DFT results

vdW-DF2 gives Sn2Te2Se [C2/m] a unit cell volume (Z = 2) of 346.6 Å³.
DFT-r2SCAN gives LaYFe10 [Pmmm] a unit cell volume (12 atoms) of 185.4 Å³.
PET-MAD-S 1.6 (machine-learned potential) predicts that Mg3BN3 [P4/mmm] has a unit cell volume of 74.86 Å³ and a number of atoms in the cell of 7.
r2SCAN+rVV10 gives Cr2InAs3 [P3m1] a unit cell volume of 1562 Å³ and a number of atoms in the cell of 78.
r2SCAN+rVV10 gives HfCr4 [P4/nmm] a unit cell volume (Z = 2) of 147.5 Å³.
DFT-HSE06 predicts that CrNi4 [I4/m] has a unit cell volume of 104.3 Å³, a number of formula units Z of 2 and a volume per atom of 10.43 Å³.
OFR2 gives Mn2Ge [P63/mmc] a unit cell volume (Z = 2) of 74.40 Å³ and a volume per atom of 12.40 Å³.
r2SCAN0 gives Cs2In2(Te4O10)(TeO3)2 [P-1] a unit cell volume (26 atoms) of 474.5 Å³ and a volume per atom of 18.25 Å³.
DFT-r2SCAN gives La3Cd2Sb3O14 [R-3m] a unit cell volume (hexagonal axes) of 907.5 Å³, a number of formula units Z of 3 and a volume per atom of 13.75 Å³.
DFT-r2SCAN predicts that Ba2TaRuO6 [P4/mmm] has a unit cell volume of 134.4 Å³, a number of formula units Z of 1 and a volume per atom of 13.44 Å³.
r2SCAN+rVV10 gives BiBr2Cl [C2/m] a unit cell volume of 546.1 Å³ and a number of atoms in the cell of 16.
r2SCAN+D4 gives YBr [R-3m] a unit cell volume (hexagonal axes, 12 atoms) of 371.0 Å³ and a volume per atom of 30.92 Å³.
PET-OMAD-S (machine-learned potential) gives chalcopyrite zinc tin diarsenide a unit cell volume of 401.0 Å³, a number of atoms in the cell of 16 and a volume per atom of 25.06 Å³.
MACE-MPA-0 (machine-learned potential) predicts that SrNiAuZn2 [Cmcm] has a unit cell volume of 401.9 Å³ and a number of atoms in the cell of 20.
DFT-PBE gives Nb3Pd4Sb4 [P-43m] a unit cell volume of 244.2 Å³, a number of formula units Z of 1 and a volume per atom of 22.20 Å³.
DFT-PBEsol predicts that Sn2SbTeSe3 [C2] has a unit cell volume (28 atoms) of 813.3 Å³.
PET-OMAD-S (machine-learned potential) gives AlBN2 [Cm] a unit cell volume (Z = 4) of 138.6 Å³.
DFT-PBEsol gives Cu2GaAlSeS3 [P1] a unit cell volume (8 atoms) of 151.3 Å³.
DFT-PBEsol predicts that VCo4Ga3 [Cmcm] has a unit cell volume (Z = 4) of 367.3 Å³.
DFT-r2SCAN predicts that Zr2TiBe3Si3 [P-62m] has a unit cell volume (Z = 1) of 125.9 Å³.
rev-vdW-DF2 predicts that ZrTe5 [Cmcm] has a unit cell volume (Z = 4) of 804.0 Å³.
r2SCAN+D3(BJ) gives Au2Al2Se3Te [C2] a unit cell volume of 401.6 Å³, a number of formula units Z of 2 and a volume per atom of 25.10 Å³.
DFT-HSE06 gives Na3LaCl6 [R-3] a unit cell volume (hexagonal axes) of 868.1 Å³ and a number of atoms in the cell of 30.
DFT-HSE06 predicts that PdAgO2 [Pmmm] has a unit cell volume of 54.31 Å³ and a number of atoms in the cell of 4.